{"formula": "rock-salt SrO", "sg": "Fm-3m", "xc": "DFT (PBEsol)", "volume of the conventional unit cell [Å³]": 135.3, "number of atoms in the cell": 8}
{"formula": "InS", "sg": "Fm-3m", "xc": "MACE-MPA-0 (machine-learned potential)", "unit cell volume (8 atoms) [Å³]": 180.6}
{"formula": "PtMoO4", "sg": "P2_1/c", "xc": "r²SCAN+U", "unit cell volume [Å³]": 391.9, "number of atoms in the cell": 24}
{"formula": "NiAu4Cu", "sg": "P4/mmm", "xc": "hybrid DFT (HSE06)", "unit-cell volume (6 atoms) [Å³]": 92.55}
{"formula": "Al5AsSb4", "sg": "Imm2", "xc": "DFT (r2SCAN)", "cell volume V [Å³]": 560.8, "number of formula units Z": 2, "volume per atom [Å³]": 28.04}
{"formula": "RbAgCu2H4", "sg": "F-43m", "xc": "hybrid DFT (HSE06)", "conventional cell volume [Å³]": 427.7, "number of formula units Z": 4}
{"formula": "KIrS2", "sg": "P-3m1", "xc": "hybrid DFT (HSE06)", "unit-cell volume [Å³]": 80.91, "number of atoms in the cell": 4}
{"formula": "spinel ZnIn2O4", "xc": "DFT (r2SCAN)", "conventional cell volume [Å³]": 711.2, "number of atoms in the cell": 56}
{"formula": "K4(OCN)Br3", "sg": "Pnma", "xc": "SCAN", "unit cell volume (40 atoms) [Å³]": 1159}
{"formula": "MgHg2ZnS4", "sg": "P-4m2", "xc": "DFT (r2SCAN)", "volume of the unit cell [Å³]": 187.2, "number of formula units Z": 1, "volume per atom [Å³]": 23.40}
{"formula": "BaMg2In2", "sg": "I4/mmm", "xc": "r²SCAN+rVV10", "unit cell volume (Z = 2) [Å³]": 294.7}
{"formula": "AlSbO3", "sg": "Pm-3m", "xc": "DFT (PBE)", "volume of the unit cell [Å³]": 52.90, "number of atoms in the cell": 5, "volume per atom [Å³]": 10.58}
{"formula": "BiCmO3", "sg": "C2/m", "xc": "DFT (r2SCAN)", "unit cell volume [Å³]": 313.8, "number of atoms in the cell": 20}
{"formula": "Ag3BiSe4", "sg": "C2/m", "xc": "r²SCANh", "cell volume (Z = 2) [Å³]": 373.0}
{"formula": "Rb2AgSb", "sg": "Cmcm", "xc": "r²SCAN+rVV10", "cell volume V [Å³]": 589.6, "number of formula units Z": 4}
{"formula": "Rb2MgS2", "sg": "Ibam", "xc": "r²SCAN+rVV10", "unit cell volume (Z = 4) [Å³]": 592.8}
{"formula": "Mg2GaAl2", "sg": "P2/m", "xc": "mBEEF", "unit-cell volume [Å³]": 91.66, "number of atoms in the cell": 5}
{"formula": "K3Sr2Ca2Bi3F20", "sg": "I4_1/amd", "xc": "DFT (r2SCAN)", "unit cell volume [Å³]": 1873, "number of formula units Z": 4}
{"formula": "YGe3O6H3", "sg": "R3m", "xc": "DFT (r2SCAN)", "unit cell volume (hexagonal axes) [Å³]": 570.9, "number of atoms in the cell": 39}
{"formula": "Mg2SiGeP4", "sg": "I-4", "xc": "SG4", "unit cell volume [Å³]": 337.4, "number of formula units Z": 2}
{"formula": "CdZn2Sb2", "sg": "P-3m1", "xc": "DFT (PBEsol)", "unit cell volume (Z = 1) [Å³]": 116.6, "volume per atom [Å³]": 23.33}
{"formula": "MgSn3O4", "sg": "Amm2", "xc": "DFT (LDA)", "volume of the unit cell (Z = 2) [Å³]": 267.6}
{"formula": "HfPdP", "sg": "Pnma", "xc": "DFT (r2SCAN)", "cell volume V [Å³]": 186.8, "number of formula units Z": 4}
{"formula": "CaFeIn", "sg": "Cmmm", "xc": "DFT (r2SCAN)", "cell volume [Å³]": 1686, "number of atoms in the cell": 72}